Calculated properties

Compound & Symmetry & Case & Theory & Remark & Result \\
\hline
cubic WRh$_{7}$ & #225 & neutral vacant Rh site (next to 12 Rh), 32-site supercell & r2SCAN & - & electronic density of states near the Fermi level (within about 0.4 eV) 1.045 states/eV per atom \\
tetragonal Fe$_{2}$Si (diiron silicide) & #123 & FM & r2SCAN-L & - & electronic density of states near the Fermi level (within about 0.4 eV) 0.698 states/eV per atom; spin polarisation of the electronic states near the Fermi level 14.43 %; largest atomic spin magnetic moment 2.651 Bohr magnetons \\
rhombohedral Ag$_{5}$PdAl$_{9}$ & #146 & (10$\bar{1}$0) in-plane biaxial strain of +1.2% & r2SCAN+D3(BJ)-ATM & - & electronic density of states near the Fermi level (within about 0.4 eV) 0.257 states/eV per atom \\
triclinic Ti$_{4}$Se$_{6}$TeS & #1 & fixed Mo$_{4}$Se$_{6}$TeS cell & HSE06+D3(BJ) & - & electronic density of states near the Fermi level (within about 0.4 eV) 0.160 states/eV per atom \\
CoAlSn & Pnma & on the lattice of CoAlGe & r2SCAN & - & electronic density of states near the Fermi level (within about 0.4 eV) 0.471 states/eV per atom \\
cubic Zr$_{6}$AuAg & #200 & - & PBEsol & - & electronic density of states near the Fermi level (within about 0.4 eV) 1.093 states/eV per atom \\
tetragonal Sc$_{3}$CoAu$_{2}$ & #123 & - & PBEsol & - & electronic density of states near the Fermi level (within about 0.4 eV) 0.739 states/eV per atom; spin polarisation of the electronic states near the Fermi level -0.92 %; largest atomic spin magnetic moment 0.677 Bohr magnetons \\
rhombohedral MgMnRu$_{2}$ & #166 & +3% biaxial (0001) strain at constant perpendicular cell length & PBEsol & - & electronic density of states near the Fermi level (within about 0.4 eV) 1.149 states/eV per atom; largest atomic spin magnetic moment 2.580 Bohr magnetons; strain energy per atom 30.92 meV/atom; mean in-plane normal stress in the tension-positive convention 11.54 GPa \\
tetragonal Mg$_{3}$ScPt$_{12}$ & #123 & neutral Mg-on-Pt antisite defect (site 3 of 5), 32-site supercell & HSE06 & - & electronic density of states near the Fermi level (within about 0.4 eV) 0.562 states/eV per atom \\
orthorhombic Pt$_{2}$Ni$_{4}$Al$_{5}$Ga & #44 & middle dopant–dopant configuration & r2SCAN & - & electronic density of states near the Fermi level (within about 0.4 eV) 0.392 states/eV per atom; pair interaction energy (negative = attractive) 0.162 eV \\
Zr6NbC7 & R-3m & neutral Zr vacancy (site 2 of 3), 42-atom cell & rev-vdW-DF2 & doubtful: the cell's symmetry or starting geometry may have kept it from a lower structure & electronic density of states near the Fermi level (within about 0.4 eV) 0.228 states/eV per atom \\
rhombohedral Sc$_{5}$Hf$_{3}$N$_{8}$ & #166 & - & PBEsol & - & electronic density of states near the Fermi level (within about 0.4 eV) 0.190 states/eV per atom \\
monoclinic WTi$_{2}$SiC$_{4}$ & #6 & B incorporated on the C sublattice (next to 1 Si, 2 Ti and 1 W), site fraction 1/16 & HSE06 & - & electronic density of states near the Fermi level (within about 0.4 eV) 0.213 states/eV per atom \\
orthorhombic W$_{2}$TiMoS$_{8}$ & #25 & neutral vacant S site (next to 2 Ti and 1 W), 24-site supercell & r2SCAN+SOC & doubtful: the average over energy may be far from the value at the Fermi level itself, and can even change the other way & electronic density of states near the Fermi level (within about 0.4 eV) 0.155 states/eV per atom \\
Y6O3N2 & C2/m & - & PBEsol & - & electronic density of states near the Fermi level (within about 0.4 eV) 0.330 states/eV per atom; G$_{Hill}$ 86.94 GPa; aggregate Young's modulus Y (VRH) 215.4 GPa; VRH Poisson's ratio 0.239; longitudinal wave speed c$_{L}$ in a polycrystal 6.497 km s⁻¹; polycrystalline transverse sound velocity 3.806 km s⁻¹ \\
monoclinic Mg$_{3}$Al$_{3}$Sb$_{3}$SO$_{2}$ & #8 & - & PBEsol & doubtful: the cell's symmetry or starting geometry may have kept it from a lower structure & electronic density of states near the Fermi level (within about 0.4 eV) 0.119 states/eV per atom \\